First-principles data

Within r²SCAN, ordered K$_{0.5}$Li$_{0.5}$HgF$_{4}$ (P-1) is found to have a magnitude of e²qQ/h at the Li site of 0.063 MHz and a highest ν$_{NQR}$(Li) of 0.034 MHz.
Within r²SCAN, BaCu$_{2}$Au$_{9}$ (I4$_{1}$/amd) is found to have a magnitude of e²qQ/h at the Cu site of 14.2 MHz and a highest ν$_{NQR}$(Cu) of 7.17 MHz.
Sr2TiMoO6 (C2/m) was studied in r²SCAN+U, where its magnitude of e²qQ/h at the Ti site equals 12.6 MHz, its highest ν$_{NQR}$(Ti) equals 2.68 MHz, its main component V$_{zz}$ of the EFG tensor at Mo equals -10.8 ×10²¹ V/m², its asymmetry parameter η of the Mo EFG tensor equals 0.02, its magnitude of e²qQ/h at the Mo site equals 5.72 MHz and its highest ν$_{NQR}$(Mo) equals 1.72 MHz.
Within r²SCAN, FeCoGaAl (Pmmm) is found to have a magnitude of e²qQ/h at the Al site of 3.13 MHz and a highest ν$_{NQR}$(Al) of 0.833 MHz.
Within r²SCAN, BaAu$_{12}$Ga$_{6}$ (R-3m) is found to have a magnitude of e²qQ/h at the Ga site of 20.8 MHz and a highest ν$_{NQR}$(Ga) of 10.6 MHz.
MnPt9Sb2 (P4/mmm) was studied in r²SCAN, where its magnitude of e²qQ/h at the Sb site equals 27.5 MHz and its highest ν$_{NQR}$(Sb) equals 8.26 MHz.
CdSnSBr$_{2}$ (Cmcm) was studied in r²SCAN+rVV10, where its magnitude of e²qQ/h at the S site equals 2.14 MHz, its highest ν$_{NQR}$(S) equals 1.09 MHz, its main component V$_{zz}$ of the EFG tensor at Br equals 1.42 ×10²¹ V/m², its asymmetry parameter η of the Br EFG tensor equals 0.94, its magnitude of e²qQ/h at the Br site equals 10.6 MHz and its highest ν$_{NQR}$(Br) equals 6.02 MHz.
ThRuHg (Cmcm) was studied in r²SCAN, where its magnitude of e²qQ/h at the Ru site equals 146 MHz and its highest ν$_{NQR}$(Ru) equals 43.2 MHz.